Crystal  Space group  Theory  Result  expt.
InTi2Sb3  P-4m2, #115  DFT (r2SCAN)  energy above the ground-state hull 164 meV atom⁻¹; cohesive energy of the solid 3.53 eV atom⁻¹; electronic DOS g(E_F) 0.26 per eV per atom; bare electronic specific heat coefficient γ 3.72 mJ/(mol K²); crystallographic density D_x 7.26 g cm⁻³; ΔH_f (incl. SOC) -0.299 eV atom⁻¹  -
CaNb3S6  P6322  DFT (r2SCAN)  energy above the ground-state hull 0.0 meV atom⁻¹; cohesive energy of the solid 5.50 eV atom⁻¹; electronic DOS g(E_F) 0.38 per eV per atom; bare electronic specific heat coefficient γ 9.0 mJ/(mol K²); crystallographic density D_x 4.04 g cm⁻³  -
InRh6Sc5  Cmmm, #65  DFT (r2SCAN)  energy above the ground-state hull 8 meV atom⁻¹; cohesive energy of the solid 5.62 eV atom⁻¹; electronic DOS g(E_F) 0.23 per eV per atom; bare electronic specific heat coefficient γ 6.4 mJ/(mol K²); crystallographic density D_x 8.05 g cm⁻³  -
Ni5S4  I-42m, #121  DFT (r2SCAN)  energy above the ground-state hull 62 meV atom⁻¹; cohesive energy of the solid 4.29 eV atom⁻¹; electronic DOS g(E_F) 0.82 per eV per atom; bare electronic specific heat coefficient γ 17.46 mJ/(mol K²); crystallographic density D_x 5.39 g cm⁻³  -
Bi2WTi4  I4/mcm, #140  DFT (r2SCAN)  energy above the ground-state hull 73 meV atom⁻¹; cohesive energy of the solid 4.61 eV atom⁻¹; electronic DOS g(E_F) 0.38 per eV per atom; bare electronic specific heat coefficient γ 6.30 mJ/(mol K²); crystallographic density D_x 8.93 g cm⁻³; ΔH_f (incl. SOC) -0.121 eV atom⁻¹  -
BiIn5Mg6  Cmmm, #65  DFT (r2SCAN)  energy above the ground-state hull 53 meV atom⁻¹; cohesive energy of the solid 2.16 eV atom⁻¹; electronic DOS g(E_F) 0.38 per eV per atom; bare electronic specific heat coefficient γ 10.8 mJ/(mol K²); crystallographic density D_x 5.48 g cm⁻³; ΔH_f (incl. SOC) -0.114 eV atom⁻¹  -
Zn3Ag5La2  Ibam, #72  DFT (r2SCAN)  energy above the ground-state hull 47 meV atom⁻¹; cohesive energy of the solid 2.91 eV atom⁻¹; electronic DOS g(E_F) 0.51 per eV per atom; bare electronic specific heat coefficient γ 12.1 mJ/(mol K²); crystallographic density D_x 8.05 g cm⁻³  -
Pd4CaAs3  P4/mmm, #123  DFT (r2SCAN)  energy above the ground-state hull 49 meV atom⁻¹; cohesive energy of the solid 4.01 eV atom⁻¹; electronic DOS g(E_F) 0.45 per eV per atom; bare electronic specific heat coefficient γ 8.48 mJ/(mol K²); crystallographic density D_x 7.90 g cm⁻³  -
CoZr4Ge  P4/mcc, #124  DFT (r2SCAN)  energy above the ground-state hull 73 meV atom⁻¹; cohesive energy of the solid 5.66 eV atom⁻¹; electronic DOS g(E_F) 0.92 per eV per atom; bare electronic specific heat coefficient γ 13.08 mJ/(mol K²); crystallographic density D_x 7.11 g cm⁻³  -
Sn2Hf2Sc2N  I4/mmm, #139  DFT (r2SCAN)  energy above the ground-state hull 66 meV atom⁻¹; cohesive energy of the solid 5.55 eV atom⁻¹; electronic DOS g(E_F) 0.66 per eV per atom; bare electronic specific heat coefficient γ 10.85 mJ/(mol K²); crystallographic density D_x 8.12 g cm⁻³; ΔH_f (incl. SOC) -0.964 eV atom⁻¹  -
Ir2RhNiCo4  P4/mmm, #123  DFT (r2SCAN)  energy above the ground-state hull 59 meV atom⁻¹; cohesive energy of the solid 5.37 eV atom⁻¹; electronic DOS g(E_F) 0.78 per eV per atom; bare electronic specific heat coefficient γ 14.72 mJ/(mol K²); crystallographic density D_x 13.08 g cm⁻³; ΔH_f (incl. SOC) 0.036 eV atom⁻¹  -
Sn2ZrSc3N2  P3m1, #156  DFT (r2SCAN)  energy above the ground-state hull 52 meV atom⁻¹; cohesive energy of the solid 5.60 eV atom⁻¹; electronic DOS g(E_F) 0.37 per eV per atom; bare electronic specific heat coefficient γ 6.96 mJ/(mol K²); crystallographic density D_x 6.00 g cm⁻³; ΔH_f (incl. SOC) -1.369 eV atom⁻¹  -
Ga7Co2Sc3  P2/m, #10  DFT (r2SCAN)  energy above the ground-state hull 74 meV atom⁻¹; cohesive energy of the solid 3.93 eV atom⁻¹; electronic DOS g(E_F) 0.45 per eV per atom; bare electronic specific heat coefficient γ 12.8 mJ/(mol K²); crystallographic density D_x 6.18 g cm⁻³  -
IrRhNi3  P-1, #2  DFT (r2SCAN)  energy above the ground-state hull 32 meV atom⁻¹; cohesive energy of the solid 5.28 eV atom⁻¹; electronic DOS g(E_F) 1.00 per eV per atom; bare electronic specific heat coefficient γ 11.80 mJ/(mol K²); crystallographic density D_x 12.88 g cm⁻³; ΔH_f (incl. SOC) 0.014 eV atom⁻¹  -
Zn2Pt6La3  Im-3m, #229  DFT (r2SCAN)  energy above the ground-state hull 69 meV atom⁻¹; cohesive energy of the solid 5.44 eV atom⁻¹; electronic DOS g(E_F) 0.49 per eV per atom; bare electronic specific heat coefficient γ 12.6 mJ/(mol K²); crystallographic density D_x 12.54 g cm⁻³; ΔH_f (incl. SOC) -0.974 eV atom⁻¹  -
Cr2CoLi2O6  C2/m, #12  r2SCAN+U  energy above the ground-state hull 75 meV atom⁻¹; electronic DOS g(E_F) 0.22 per eV per atom; bare electronic specific heat coefficient γ 5.7 mJ/(mol K²); crystallographic density D_x 4.45 g cm⁻³  -
ScCr2Te4  C2/m  r2SCAN+rVV10  energy above the ground-state hull 31 meV atom⁻¹; cohesive energy of the solid 3.87 eV atom⁻¹; electronic DOS g(E_F) 0.36 per eV per atom; bare electronic specific heat coefficient γ 5.95 mJ/(mol K²); crystallographic density D_x 5.96 g cm⁻³; ΔH_f (incl. SOC) -0.761 eV atom⁻¹  -
PtPd2Mg3Y3  P-62m, #189  DFT (r2SCAN)  energy above the ground-state hull 5 meV atom⁻¹; cohesive energy of the solid 4.28 eV atom⁻¹; electronic DOS g(E_F) 0.76 per eV per atom; bare electronic specific heat coefficient γ 16.20 mJ/(mol K²); crystallographic density D_x 6.40 g cm⁻³; ΔH_f (incl. SOC) -0.785 eV atom⁻¹  -
IrZrCa  P4/nmm, #129  DFT (r2SCAN)  energy above the ground-state hull 18 meV atom⁻¹; cohesive energy of the solid 5.60 eV atom⁻¹; electronic DOS g(E_F) 1.20 per eV per atom; bare electronic specific heat coefficient γ 8.49 mJ/(mol K²); crystallographic density D_x 7.25 g cm⁻³; ΔH_f (incl. SOC) -0.625 eV atom⁻¹  -
PdTe4  Pmna, #53  r2SCAN+rVV10  energy above the ground-state hull 69 meV atom⁻¹; cohesive energy of the solid 3.03 eV atom⁻¹; electronic DOS g(E_F) 0.38 per eV per atom; bare electronic specific heat coefficient γ 4.40 mJ/(mol K²); crystallographic density D_x 7.29 g cm⁻³; ΔH_f (incl. SOC) -0.140 eV atom⁻¹  -
InHf2C  R3m, #160  DFT (r2SCAN)  energy above the ground-state hull 29 meV atom⁻¹; cohesive energy of the solid 6.47 eV atom⁻¹; electronic DOS g(E_F) 0.21 per eV per atom; bare electronic specific heat coefficient γ 2.00 mJ/(mol K²); crystallographic density D_x 11.41 g cm⁻³; ΔH_f (incl. SOC) -0.793 eV atom⁻¹  InHf2C (211 MAX phase, P63/mmc): Sommerfeld coefficient 3.4 mJ/(mol K²) (low-temperature heat capacity); InHf2C (P63/mmc): density 11.57 g/cm³ (theoretical density from lattice parameters)
Cu11Rh  C2/m, #12  DFT (r2SCAN)  energy above the ground-state hull 4 meV atom⁻¹; cohesive energy of the solid 4.02 eV atom⁻¹; electronic DOS g(E_F) 0.38 per eV per atom; bare electronic specific heat coefficient γ 10.7 mJ/(mol K²); crystallographic density D_x 9.50 g cm⁻³  -
W3Ru  Pm-3n  DFT (r2SCAN)  energy above the ground-state hull 123 meV atom⁻¹; cohesive energy of the solid 7.44 eV atom⁻¹; electronic DOS g(E_F) 1.03 per eV per atom; bare electronic specific heat coefficient γ 9.68 mJ/(mol K²); crystallographic density D_x 17.54 g cm⁻³; ΔH_f (incl. SOC) 0.115 eV atom⁻¹  -
In3CuRh2La3  P-62m, #189  DFT (r2SCAN)  energy above the ground-state hull 0.0 meV atom⁻¹; cohesive energy of the solid 4.46 eV atom⁻¹; electronic DOS g(E_F) 0.64 per eV per atom; bare electronic specific heat coefficient γ 13.50 mJ/(mol K²); crystallographic density D_x 8.22 g cm⁻³  -